First-principles data

Compound & Symmetry & Method & Result \\
\hline
Ta$_2$Mo$_4$C$_3$ & C2/m & PBEsol & unit-cell volume (18 atoms) 228.4 Å³ \\
rock salt CaO & Fm$\bar{3}$m & revPBE+D3 & cell volume 109.4 Å³; number of formula units Z 4 \\
beta-tridymite SiO$_2$ & - & PBEsol & unit cell volume 205.6 Å³; number of formula units Z 4; volume per atom 17.13 Å³ \\
LaCuAuGe$_2$ & I$\bar{4}$m2 & SevenNet-0 (machine-learned potential) & volume of the unit cell (Z = 2) 199.2 Å³ \\
Sc$_4$AsP$_2$Se & P4/mmm & HSE06 & unit cell volume 155.1 Å³; number of atoms in the cell 8; volume per atom 19.38 Å³ \\
LiAg2Si & Fm-3m & r2SCAN & conventional cell volume 243.9 Å³; number of formula units Z 4 \\
Ti6Ag5Au3 & Amm2 & PBEsol & unit-cell volume (28 atoms) 459.7 Å³ \\
W$_2$S$_3$Te & P3m1 & PBE+D3(BJ) & unit cell volume 113.4 Å³; number of formula units Z 1; volume per atom 18.90 Å³ \\
Ba3GaSe5 & C2/m & r²SCAN+rVV10 & unit cell volume (Z = 4) 1114 Å³ \\
Y4SeS3 & Cmmm & BEEF-vdW & volume of the unit cell 353.3 Å³; number of atoms in the cell 16; volume per atom 22.08 Å³ \\
BaNiCuSi & P63mc & r2SCAN & unit cell volume (8 atoms) 163.5 Å³ \\
CaScZnGa & F-43m & MACE-MPA-0 (machine-learned potential) & unit cell volume 341.8 Å³; number of atoms in the cell 16; volume per atom 21.36 Å³ \\
TaNiP & Pnma & r2SCAN & unit cell volume 152.9 Å³; number of formula units Z 4; volume per atom 12.74 Å³ \\
Cs$_4$Ag$_3$InTe$_4$Cl$_2$ & C222 & r2SCAN & cell volume 988.1 Å³; number of atoms in the cell 28; volume per atom 35.29 Å³ \\
Mg2CdTeSe2 & Cc & TM & cell volume (24 atoms) 692.5 Å³ \\
FeS & R3m & r²SCAN+rVV10 & conventional cell volume (hexagonal axes) 291.4 Å³; number of atoms in the cell 18 \\